{"formula": "P-31m CdAs2O6(10-11) on F-43m GaAs(110)", "xc": "r2SCAN+rVV10", "work of separation [J m-2]": 0.68, "shortest distance across the interface [Å]": 1.74, "interface dipole (ID) [eV]": 1.37}